At the r²SCAN level, Rh$_3$Ni$_3$O$_8$ (100) in No. 212 (slab: large) shows a H$_2$O adsorption energy (r2SCAN) of -1.26 eV, a NH$_3$ adsorption energy (r2SCAN) of -1.58 eV and a r2SCAN adsorption energy difference (H$_2$O minus NH$_3$) of 0.33 eV.